Computed values

crystal; space group; method; result
tetragonal Cr₂ReO₆; P4₂/mnm; r2SCAN+U; "rms thermal displacement of Cr atoms parallel to c at 298 K 0.048 Å; rms displacement of Cr perpendicular to c at 298 K 0.053 Å; rms thermal displacement of Re atoms parallel to c at 298 K 0.043 Å; rms displacement of Re perpendicular to c at 298 K 0.047 Å; rms thermal displacement of O atoms parallel to c at 298 K 0.060 Å; rms displacement of O perpendicular to c at 298 K 0.068 Å"
monoclinic Na₂GeS₃; P2₁/c; DFT (r2SCAN); "RMS atomic displacement (S, a axis, 298 K) 0.136 Å; root mean square displacement (RMSD) of S along the crystallographic b axis at 298 K 0.130 Å; rms thermal displacement of S atoms parallel to c at 298 K 0.129 Å"
Ca2MnSbO6; P-1; r2SCAN+U; "RMS atomic displacement (Sb, a axis, 298 K) 0.055 Å; root mean square displacement (RMSD) of Sb along the crystallographic b axis at 298 K 0.053 Å; rms thermal displacement of Sb atoms parallel to c at 298 K 0.052 Å; RMS atomic displacement (O, a axis, 298 K) 0.081 Å; root mean square displacement (RMSD) of O along the crystallographic b axis at 298 K 0.083 Å; rms thermal displacement of O atoms parallel to c at 298 K 0.080 Å"
tetragonal barium thioaluminate; I422; r2SCAN+rVV10; "rms thermal displacement of Ba atoms parallel to c at 298 K 0.134 Å; rms displacement of Ba perpendicular to c at 298 K 0.101 Å; rms thermal displacement of Al atoms parallel to c at 298 K 0.083 Å; rms displacement of Al perpendicular to c at 298 K 0.110 Å; rms thermal displacement of S atoms parallel to c at 298 K 0.098 Å; rms displacement of S perpendicular to c at 298 K 0.113 Å"
orthorhombic SrYCuTe₂Se; Cmcm; r2SCAN+rVV10; "RMS atomic displacement (Cu, a axis, 298 K) 0.148 Å; root mean square displacement (RMSD) of Cu along the crystallographic b axis at 298 K 0.122 Å; rms thermal displacement of Cu atoms parallel to c at 298 K 0.122 Å; RMS atomic displacement (Te, a axis, 298 K) 0.093 Å; root mean square displacement (RMSD) of Te along the crystallographic b axis at 298 K 0.091 Å; rms thermal displacement of Te atoms parallel to c at 298 K 0.099 Å"
α-neodymium metaborate; -; DFT (r2SCAN); "RMS atomic displacement (O, a axis, 298 K) 0.089 Å; root mean square displacement (RMSD) of O along the crystallographic b axis at 298 K 0.083 Å; rms thermal displacement of O atoms parallel to c at 298 K 0.099 Å"
orthorhombic RbVSe₂; Fddd; r2SCAN+rVV10; "RMS atomic displacement (Rb, a axis, 298 K) 0.172 Å; root mean square displacement (RMSD) of Rb along the crystallographic b axis at 298 K 0.169 Å; rms thermal displacement of Rb atoms parallel to c at 298 K 0.161 Å; RMS atomic displacement (V, a axis, 298 K) 0.108 Å; root mean square displacement (RMSD) of V along the crystallographic b axis at 298 K 0.136 Å; rms thermal displacement of V atoms parallel to c at 298 K 0.139 Å"
triclinic Ho₂Cu(SO₄)₂(TeO₃)₂; P1̄; DFT (r2SCAN); "RMS atomic displacement (Te, a axis, 298 K) 0.071 Å; root mean square displacement (RMSD) of Te along the crystallographic b axis at 298 K 0.081 Å; rms thermal displacement of Te atoms parallel to c at 298 K 0.078 Å; RMS atomic displacement (S, a axis, 298 K) 0.083 Å; root mean square displacement (RMSD) of S along the crystallographic b axis at 298 K 0.077 Å; rms thermal displacement of S atoms parallel to c at 298 K 0.078 Å"
NdNi2Ge2; I4/mmm; DFT (r2SCAN); "rms thermal displacement of Nd atoms parallel to c at 298 K 0.083 Å; rms displacement of Nd perpendicular to c at 298 K 0.072 Å; rms thermal displacement of Ni atoms parallel to c at 298 K 0.084 Å; rms displacement of Ni perpendicular to c at 298 K 0.109 Å; rms thermal displacement of Ge atoms parallel to c at 298 K 0.087 Å; rms displacement of Ge perpendicular to c at 298 K 0.088 Å"
monoclinic ScVSbO₆; C2/c; r2SCAN+U; "RMS atomic displacement (Sc, a axis, 298 K) 0.070 Å; root mean square displacement (RMSD) of Sc along the crystallographic b axis at 298 K 0.073 Å; rms thermal displacement of Sc atoms parallel to c at 298 K 0.065 Å; RMS atomic displacement (V, a axis, 298 K) 0.059 Å; root mean square displacement (RMSD) of V along the crystallographic b axis at 298 K 0.057 Å; rms thermal displacement of V atoms parallel to c at 298 K 0.074 Å"
monoclinic Cu₂CdSnTeSe₃; Cm; r2SCAN+rVV10; "RMS atomic displacement (Sn, a axis, 298 K) 0.108 Å; root mean square displacement (RMSD) of Sn along the crystallographic b axis at 298 K 0.113 Å; rms thermal displacement of Sn atoms parallel to c at 298 K 0.106 Å; RMS atomic displacement (Te, a axis, 298 K) 0.110 Å; root mean square displacement (RMSD) of Te along the crystallographic b axis at 298 K 0.121 Å; rms thermal displacement of Te atoms parallel to c at 298 K 0.117 Å"
monoclinic LaCuS₂; P2₁/c; DFT (r2SCAN); "RMS atomic displacement (S, a axis, 298 K) 0.090 Å; root mean square displacement (RMSD) of S along the crystallographic b axis at 298 K 0.086 Å; rms thermal displacement of S atoms parallel to c at 298 K 0.089 Å"
monoclinic Rb₂Ba₃Cu₂Sb₂S₁₀; C2/m; r2SCAN+rVV10; "RMS atomic displacement (Rb, a axis, 298 K) 0.144 Å; root mean square displacement (RMSD) of Rb along the crystallographic b axis at 298 K 0.140 Å; rms thermal displacement of Rb atoms parallel to c at 298 K 0.151 Å; RMS atomic displacement (Ba, a axis, 298 K) 0.114 Å; root mean square displacement (RMSD) of Ba along the crystallographic b axis at 298 K 0.145 Å; rms thermal displacement of Ba atoms parallel to c at 298 K 0.107 Å"
AlPO4; I-4; DFT (r2SCAN); "rms thermal displacement of Al atoms parallel to c at 298 K 0.093 Å; rms displacement of Al perpendicular to c at 298 K 0.095 Å; rms thermal displacement of P atoms parallel to c at 298 K 0.091 Å; rms displacement of P perpendicular to c at 298 K 0.092 Å; rms thermal displacement of O atoms parallel to c at 298 K 0.134 Å; rms displacement of O perpendicular to c at 298 K 0.123 Å"
CoAsO4; I41md; r2SCAN+U; "rms thermal displacement of Co atoms parallel to c at 298 K 0.041 Å; rms displacement of Co perpendicular to c at 298 K 0.049 Å; rms thermal displacement of As atoms parallel to c at 298 K 0.042 Å; rms displacement of As perpendicular to c at 298 K 0.052 Å; rms thermal displacement of O atoms parallel to c at 298 K 0.052 Å; rms displacement of O perpendicular to c at 298 K 0.069 Å"
trigonal SnP₂O₆F₂; P3̄; r2SCAN+rVV10; "rms thermal displacement of Sn atoms parallel to c at 298 K 0.107 Å; rms displacement of Sn perpendicular to c at 298 K 0.072 Å; rms thermal displacement of P atoms parallel to c at 298 K 0.096 Å; rms displacement of P perpendicular to c at 298 K 0.080 Å; rms thermal displacement of O atoms parallel to c at 298 K 0.132 Å; rms displacement of O perpendicular to c at 298 K 0.094 Å"
Sr5(PO4)3F; P63/m; DFT (r2SCAN); "rms thermal displacement of F atoms parallel to c at 298 K 0.228 Å; rms displacement of F perpendicular to c at 298 K 0.099 Å"
tetragonal SnGeSi₂; I4̄2d; DFT (r2SCAN); "rms thermal displacement of Sn atoms parallel to c at 298 K 0.088 Å; rms displacement of Sn perpendicular to c at 298 K 0.087 Å; rms thermal displacement of Ge atoms parallel to c at 298 K 0.083 Å; rms displacement of Ge perpendicular to c at 298 K 0.085 Å; rms thermal displacement of Si atoms parallel to c at 298 K 0.086 Å; rms displacement of Si perpendicular to c at 298 K 0.087 Å"
trigonal Ba₃Nb₂MoO₉; P3̄m1; r2SCAN+U; "rms thermal displacement of O atoms parallel to c at 298 K 0.080 Å; rms displacement of O perpendicular to c at 298 K 0.080 Å"
monoclinic BaAl₂P₂; P2₁/c; DFT (r2SCAN); "RMS atomic displacement (Ba, a axis, 298 K) 0.106 Å; root mean square displacement (RMSD) of Ba along the crystallographic b axis at 298 K 0.110 Å; rms thermal displacement of Ba atoms parallel to c at 298 K 0.104 Å; RMS atomic displacement (Al, a axis, 298 K) 0.096 Å; root mean square displacement (RMSD) of Al along the crystallographic b axis at 298 K 0.089 Å; rms thermal displacement of Al atoms parallel to c at 298 K 0.092 Å"
CuAuIn2Te4; I-4; r2SCAN+rVV10; "rms thermal displacement of Cu atoms parallel to c at 298 K 0.143 Å; rms displacement of Cu perpendicular to c at 298 K 0.147 Å; rms thermal displacement of Au atoms parallel to c at 298 K 0.175 Å; rms displacement of Au perpendicular to c at 298 K 0.194 Å; rms thermal displacement of In atoms parallel to c at 298 K 0.127 Å; rms displacement of In perpendicular to c at 298 K 0.128 Å"
10H-zinc sulphide; P6₃mc; DFT (r2SCAN); "rms thermal displacement of Zn atoms parallel to c at 298 K 0.103 Å; rms displacement of Zn perpendicular to c at 298 K 0.102 Å; rms thermal displacement of S atoms parallel to c at 298 K 0.090 Å; rms displacement of S perpendicular to c at 298 K 0.090 Å"
Ga2TeS4; I4/m; r2SCAN+rVV10; "rms thermal displacement of Ga atoms parallel to c at 298 K 0.080 Å; rms displacement of Ga perpendicular to c at 298 K 0.111 Å; rms thermal displacement of Te atoms parallel to c at 298 K 0.091 Å; rms displacement of Te perpendicular to c at 298 K 0.110 Å; rms thermal displacement of S atoms parallel to c at 298 K 0.095 Å; rms displacement of S perpendicular to c at 298 K 0.105 Å"
orthorhombic lithium manganese phosphate; Cmcm; r2SCAN+U; "RMS atomic displacement (Li, a axis, 298 K) 0.156 Å; root mean square displacement (RMSD) of Li along the crystallographic b axis at 298 K 0.106 Å; rms thermal displacement of Li atoms parallel to c at 298 K 0.107 Å; RMS atomic displacement (Mn, a axis, 298 K) 0.089 Å; root mean square displacement (RMSD) of Mn along the crystallographic b axis at 298 K 0.078 Å; rms thermal displacement of Mn atoms parallel to c at 298 K 0.077 Å"